First-principles data

NiAs-type IrSn in P63/mmc | r2SCAN+SOC | cell volume 77.84 Å³ | number of formula units Z 2 | volume per atom 19.46 Å³
ordered Cd0.5Zn0.5Te in Pmn2_1 | GGA-PBE | cell volume V (8 atoms) 262.5 Å³